Calculated properties

With r2SCAN+rVV10, we obtain for amorphous Ga30Se70 (remark: a learned potential made the glass) a harmonic phonon specific heat at 500 K of 0.321 J/(g K) and a harmonic phonon specific heat at 600 K of 0.323 J/(g K). With r2SCAN+rVV10, we obtain for SiKTiOx glass (Si:K:Ti = 81:13:6) (remark: a learned potential made the glass; the cells have voids) a harmonic phonon specific heat at 100 K of 0.285 J/(g K), a harmonic phonon specific heat at 150 K of 0.427 J/(g K), a harmonic phonon specific heat at 200 K of 0.545 J/(g K), a harmonic phonon specific heat at 250 K of 0.643 J/(g K), a harmonic phonon specific heat at 300 K of 0.725 J/(g K) and a harmonic phonon specific heat at 400 K of 0.851 J/(g K). With r2SCAN+rVV10, we obtain for glassy Si$_{0.5}$La$_{0.33}$B$_{0.17}$O$_{1.75}$ (remark: a learned potential made the glass) a harmonic phonon specific heat at 500 K of 0.624 J/(g K) and a harmonic phonon specific heat at 600 K of 0.658 J/(g K). Calculations on melt-quenched amorphous Ir$_{0.39}$Ti$_{0.33}$Zr$_{0.28}$ with r2SCAN (remark: a learned potential made the glass) yield a harmonic phonon specific heat at 100 K of 0.145 J/(g K), a harmonic phonon specific heat at 150 K of 0.176 J/(g K), a harmonic phonon specific heat at 200 K of 0.191 J/(g K), a harmonic phonon specific heat at 250 K of 0.199 J/(g K), a harmonic phonon specific heat at 300 K of 0.203 J/(g K) and a harmonic phonon specific heat at 400 K of 0.208 J/(g K). Calculations on glassy Ga$_{0.29}$In$_{0.29}$Sn$_{0.29}$Zn$_{0.13}$O$_{1.58}$ with r2SCAN+rVV10 (remark: a learned potential made the glass) yield a harmonic phonon specific heat at 100 K of 0.176 J/(g K), a harmonic phonon specific heat at 150 K of 0.259 J/(g K), a harmonic phonon specific heat at 200 K of 0.323 J/(g K), a harmonic phonon specific heat at 250 K of 0.371 J/(g K), a harmonic phonon specific heat at 300 K of 0.406 J/(g K) and a harmonic phonon specific heat at 400 K of 0.450 J/(g K). Calculations on glassy Sn$_{0.69}$In$_{0.19}$Ga$_{0.12}$O$_{1.85}$ with r2SCAN+rVV10 (remark: a learned potential made the glass) yield a harmonic phonon specific heat at 500 K of 0.448 J/(g K) and a harmonic phonon specific heat at 600 K of 0.463 J/(g K). With r2SCAN+rVV10, we obtain for Ga₀.₇₅Ge₀.₂₅Ox glass (remark: a learned potential made the glass) a harmonic phonon specific heat at 500 K of 0.594 J/(g K) and a harmonic phonon specific heat at 600 K of 0.617 J/(g K). Calculations on glassy Ge$_{0.07}$Sb$_{0.31}$Se$_{0.12}$S$_{0.5}$ with r2SCAN+rVV10 (remark: a learned potential made the glass) yield a harmonic phonon specific heat at 100 K of 0.226 J/(g K), a harmonic phonon specific heat at 150 K of 0.280 J/(g K), a harmonic phonon specific heat at 200 K of 0.310 J/(g K), a harmonic phonon specific heat at 250 K of 0.327 J/(g K), a harmonic phonon specific heat at 300 K of 0.337 J/(g K) and a harmonic phonon specific heat at 400 K of 0.349 J/(g K). With r2SCAN+rVV10, we obtain for amorphous Al51Mg29Y20 oxynitride with 11% N (remark: a learned potential made the glass) a harmonic phonon specific heat at 500 K of 0.835 J/(g K) and a harmonic phonon specific heat at 600 K of 0.872 J/(g K). Calculations on glassy Ta$_{0.43}$Zr$_{0.43}$Y$_{0.14}$O$_{2.145}$ with r2SCAN+rVV10 (remark: a learned potential made the glass) yield a harmonic phonon specific heat at 100 K of 0.149 J/(g K), a harmonic phonon specific heat at 150 K of 0.225 J/(g K), a harmonic phonon specific heat at 200 K of 0.284 J/(g K), a harmonic phonon specific heat at 250 K of 0.327 J/(g K), a harmonic phonon specific heat at 300 K of 0.360 J/(g K) and a harmonic phonon specific heat at 400 K of 0.401 J/(g K). With r2SCAN+rVV10, we obtain for glassy C-Si-B-H (24 at.% Si, 13 at.% B and 6 at.% H, balance C, 2.002 g/cm3) (remark: a learned potential made the glass) a harmonic phonon specific heat at 100 K of 0.203 J/(g K), a harmonic phonon specific heat at 150 K of 0.382 J/(g K), a harmonic phonon specific heat at 200 K of 0.553 J/(g K), a harmonic phonon specific heat at 250 K of 0.706 J/(g K), a harmonic phonon specific heat at 300 K of 0.839 J/(g K) and a harmonic phonon specific heat at 400 K of 1.05 J/(g K). With r2SCAN+rVV10, we obtain for glassy Ge$_{0.31}$As$_{0.31}$S$_{0.38}$ (remark: a learned potential made the glass) a harmonic phonon specific heat at 500 K of 0.417 J/(g K) and a harmonic phonon specific heat at 600 K of 0.421 J/(g K). With r2SCAN+rVV10, we obtain for amorphous Hf50Al28Si22 oxide (remark: a learned potential made the glass) a harmonic phonon specific heat at 100 K of 0.141 J/(g K), a harmonic phonon specific heat at 150 K of 0.218 J/(g K), a harmonic phonon specific heat at 200 K of 0.281 J/(g K), a harmonic phonon specific heat at 250 K of 0.332 J/(g K), a harmonic phonon specific heat at 300 K of 0.371 J/(g K) and a harmonic phonon specific heat at 400 K of 0.425 J/(g K). Calculations on glassy Si–N (74 at.% Si and 26 at.% N, 2.586 g/cm3) with r2SCAN+rVV10 (remark: a learned potential made the glass) yield a harmonic phonon specific heat at 500 K of 0.878 J/(g K) and a harmonic phonon specific heat at 600 K of 0.916 J/(g K). With r2SCAN+rVV10, we obtain for glassy Ge$_{0.3}$As$_{0.07}$Te$_{0.28}$S$_{0.35}$ (remark: a learned potential made the glass) a harmonic phonon specific heat at 500 K of 0.327 J/(g K) and a harmonic phonon specific heat at 600 K of 0.330 J/(g K). With r2SCAN, we obtain for amorphous W76Al18Nb6 (remark: a learned potential made the glass; some cells are partly ordered) a harmonic phonon specific heat at 500 K of 0.162 J/(g K) and a harmonic phonon specific heat at 600 K of 0.163 J/(g K). Calculations on amorphous Ge5Se63S32 with r2SCAN+rVV10 (remark: a learned potential made the glass) yield a harmonic phonon specific heat at 500 K of 0.381 J/(g K) and a harmonic phonon specific heat at 600 K of 0.384 J/(g K). Calculations on melt-quenched amorphous Fe$_{0.73}$Al$_{0.18}$Ta$_{0.09}$ with r2SCAN (remark: a learned potential made the glass; some cells are partly ordered) yield a harmonic phonon specific heat at 100 K of 0.212 J/(g K), a harmonic phonon specific heat at 150 K of 0.288 J/(g K), a harmonic phonon specific heat at 200 K of 0.328 J/(g K), a harmonic phonon specific heat at 250 K of 0.351 J/(g K), a harmonic phonon specific heat at 300 K of 0.364 J/(g K) and a harmonic phonon specific heat at 400 K of 0.379 J/(g K). With r2SCAN+rVV10, we obtain for glassy Si$_{0.5}$B$_{0.22}$Li$_{0.18}$Al$_{0.1}$O$_{1.57}$ (remark: a learned potential made the glass) a harmonic phonon specific heat at 100 K of 0.302 J/(g K), a harmonic phonon specific heat at 150 K of 0.471 J/(g K), a harmonic phonon specific heat at 200 K of 0.615 J/(g K), a harmonic phonon specific heat at 250 K of 0.736 J/(g K), a harmonic phonon specific heat at 300 K of 0.837 J/(g K) and a harmonic phonon specific heat at 400 K of 0.991 J/(g K). Calculations on glassy Zr$_{0.62}$Ti$_{0.38}$O$_{2}$ with r2SCAN+rVV10 (remark: a learned potential made the glass) yield a harmonic phonon specific heat at 500 K of 0.622 J/(g K) and a harmonic phonon specific heat at 600 K of 0.644 J/(g K). With r2SCAN+rVV10, we obtain for amorphous Ge30S50Te20 (remark: a learned potential made the glass) a harmonic phonon specific heat at 100 K of 0.226 J/(g K), a harmonic phonon specific heat at 150 K of 0.285 J/(g K), a harmonic phonon specific heat at 200 K of 0.321 J/(g K), a harmonic phonon specific heat at 250 K of 0.342 J/(g K), a harmonic phonon specific heat at 300 K of 0.356 J/(g K) and a harmonic phonon specific heat at 400 K of 0.371 J/(g K). With r2SCAN, we obtain for amorphous Fe76Si13B9Nb2 (remark: a learned potential made the glass) a harmonic phonon specific heat at 500 K of 0.484 J/(g K) and a harmonic phonon specific heat at 600 K of 0.491 J/(g K). Calculations on glassy Si$_{0.55}$K$_{0.3}$B$_{0.15}$O$_{1.475}$ with r2SCAN+rVV10 (remark: a learned potential made the glass) yield a harmonic phonon specific heat at 100 K of 0.336 J/(g K), a harmonic phonon specific heat at 150 K of 0.471 J/(g K), a harmonic phonon specific heat at 200 K of 0.581 J/(g K), a harmonic phonon specific heat at 250 K of 0.672 J/(g K), a harmonic phonon specific heat at 300 K of 0.748 J/(g K) and a harmonic phonon specific heat at 400 K of 0.866 J/(g K). Calculations on amorphous Ti50Ta26Zr24 oxide with r2SCAN+rVV10 (remark: a learned potential made the glass) yield a harmonic phonon specific heat at 500 K of 0.541 J/(g K) and a harmonic phonon specific heat at 600 K of 0.562 J/(g K).